{"formula": "C2FNTh3", "sg": "R-3m, No. 166", "xc": "r2SCAN meta-GGA", "unit cell volume (hexagonal axes, 42 atoms) [Å³]": 761.5}
{"formula": "sodium zinc pyrophosphate (Na2ZnP2O7)", "sg": "P4_2/mnm, No. 136", "xc": "r2SCAN meta-GGA", "volume of the unit cell (Z = 4) [Å³]": 610.1, "volume per atom [Å³]": 12.71}
{"formula": "ordered CsI0.8Cl0.2", "sg": "P4/mmm, No. 123", "xc": "r2SCAN+rVV10", "unit cell volume (10 atoms) [Å³]": 441.1, "volume per atom [Å³]": 44.11}
{"formula": "CGeY3", "sg": "Pm-3m, No. 221", "xc": "DFT (PBEsol)", "volume of the unit cell (5 atoms) [Å³]": 107.9}
{"formula": "C4Ta3Ti", "sg": "Cmmm, No. 65", "xc": "DFT (PBEsol)", "unit cell volume (16 atoms) [Å³]": 171.6, "volume per atom [Å³]": 10.73}
{"formula": "AgInSb", "sg": "Fmmm, No. 69", "xc": "vdW-DF-C09", "unit cell volume (24 atoms) [Å³]": 568.2, "volume per atom [Å³]": 23.68}
{"formula": "rhombohedral molybdenum disulfide", "xc": "r2SCAN+rVV10", "cell volume V (hexagonal axes, 9 atoms) [Å³]": 162.3}
{"formula": "Co4NiPd3Si4", "sg": "I-42m", "xc": "r2SCAN meta-GGA", "remark": "doubtful", "volume of the unit cell [Å³]": 319.0, "number of atoms in the cell": 24, "volume per atom [Å³]": 13.29}